{"formula": "Na2Se5", "sg": "C2/m", "xc": "HSE06 hybrid DFT", "theoretical band gap Eg [eV]": 1.1}